First-principles data

DFT (r2SCAN) predicts that LaIrIn in Pnma, #62 has an elastic stiffness C44 of 40.1 GPa, an elastic stiffness C55 of 26.8 GPa and an elastic stiffness C66 of 18.6 GPa. DFT (r2SCAN) predicts that AuO in C2/c, #15 has an elastic stiffness C11 of 168 GPa, an elastic stiffness C12 of 76.5 GPa, an elastic stiffness C13 of 93.1 GPa, an elastic stiffness C22 of 58.7 GPa, an elastic stiffness C23 of 63.9 GPa and an elastic stiffness C33 of 193 GPa. r2SCAN+rVV10 gives Cs2PbNb6Cl18 in R-3, #148 an elastic stiffness C15 of -6.1 GPa. r2SCAN+rVV10 predicts that C4H10Cl3N2O2U in P-1, #2 has an elastic stiffness C44 of 12.1 GPa, an elastic stiffness C55 of 3.5 GPa, an elastic stiffness C66 of 12.2 GPa, an elastic stiffness C14 of 0.7 GPa, an elastic stiffness C15 of 3.2 GPa and an elastic stiffness C16 of 0.4 GPa. DFT (r2SCAN) gives Sc2ZnGa2 in C2/m, #12 an elastic stiffness C46 of 3.5 GPa. r2SCAN+rVV10 predicts that Sr2ZnSbAs in Cmc2_1, #36 has an elastic stiffness C11 of 110 GPa, an elastic stiffness C12 of 28.8 GPa, an elastic stiffness C13 of 17.8 GPa, an elastic stiffness C22 of 71.5 GPa, an elastic stiffness C23 of 18.3 GPa and an elastic stiffness C33 of 62.8 GPa. DFT (r2SCAN) predicts that Co2WAl in P4/mmm, #123 has an elastic stiffness C11 of 329 GPa, an elastic stiffness C12 of 46.2 GPa, an elastic stiffness C13 of 148 GPa, an elastic stiffness C33 of 317 GPa, an elastic stiffness C44 of 182 GPa and an elastic stiffness C66 of 116 GPa. r2SCAN+rVV10 gives La2YZrAs4 in P2/m, #10 an elastic stiffness C11 of 155 GPa, an elastic stiffness C12 of 43.6 GPa, an elastic stiffness C13 of 62.0 GPa, an elastic stiffness C22 of 153 GPa, an elastic stiffness C23 of 62.1 GPa and an elastic stiffness C33 of 145 GPa. DFT (r2SCAN) gives Na5Tm4Si4O16F in I-4 an elastic stiffness C16 of -9.4 GPa. r2SCAN+U predicts that NaFe2(HPO4)(PO4) in P-1, #2 has an elastic stiffness C11 of 84.7 GPa, an elastic stiffness C12 of 31.9 GPa, an elastic stiffness C13 of 25.5 GPa, an elastic stiffness C22 of 62.7 GPa, an elastic stiffness C23 of 28.5 GPa and an elastic stiffness C33 of 52.8 GPa. r2SCAN+rVV10 predicts that La4SnPSe2 in P2/m, #10 has an elastic stiffness C44 of 54.6 GPa, an elastic stiffness C55 of 53.7 GPa, an elastic stiffness C66 of 39.8 GPa, an elastic stiffness C15 of -21.6 GPa, an elastic stiffness C25 of 19.5 GPa and an elastic stiffness C35 of -0.3 GPa. DFT (r2SCAN) gives Ba2Sc2O5 in Ima2, #46 an elastic stiffness C11 of 157 GPa, an elastic stiffness C12 of 89.4 GPa, an elastic stiffness C13 of 79.6 GPa, an elastic stiffness C22 of 177 GPa, an elastic stiffness C23 of 56.7 GPa and an elastic stiffness C33 of 184 GPa. DFT (r2SCAN) predicts that Zr5N6 in C2/m has an elastic stiffness C44 of 139 GPa, an elastic stiffness C55 of 159 GPa, an elastic stiffness C66 of 147 GPa, an elastic stiffness C15 of -4.3 GPa, an elastic stiffness C25 of 12.7 GPa and an elastic stiffness C35 of 1.5 GPa. r2SCAN+rVV10 gives CuSbS2 in Pnma, #62 (remark: elastically unstable) an elastic stiffness C11 of 30.0 GPa, an elastic stiffness C12 of 22.3 GPa, an elastic stiffness C13 of 23.5 GPa, an elastic stiffness C22 of 93.4 GPa, an elastic stiffness C23 of 21.4 GPa and an elastic stiffness C33 of 61.5 GPa. DFT (r2SCAN) gives Hf2WSi2 in P4/mbm, #127 an elastic stiffness C11 of 353 GPa, an elastic stiffness C12 of 140 GPa, an elastic stiffness C13 of 118 GPa, an elastic stiffness C33 of 281 GPa, an elastic stiffness C44 of 154 GPa and an elastic stiffness C66 of 130 GPa. DFT (r2SCAN) gives YSc2RhIn3Ge2 in Amm2 an elastic stiffness C11 of 155 GPa, an elastic stiffness C12 of 63.6 GPa, an elastic stiffness C13 of 64.9 GPa, an elastic stiffness C22 of 168 GPa, an elastic stiffness C23 of 57.0 GPa and an elastic stiffness C33 of 160 GPa.